r²SCAN gives tetragonal Sn2Zn3As2O2 (space group I4/mmm, #139) a unit cell volume (18 atoms) of 305.4 Å³.

r2SCAN+U predicts that monoclinic CuO (space group C2/c) has a unit cell volume (Z = 4) of 84.88 Å³.

LDA predicts that tetragonal RhAg4 (space group I4/m, #87) has a unit cell volume of 155.2 Å³ and a number of atoms in the cell of 10.

r2SCAN+U gives orthorhombic vanadium oxydifluoride (VOF2) (space group Pna21, #33) a unit cell volume of 203.7 Å³ and a number of atoms in the cell of 16.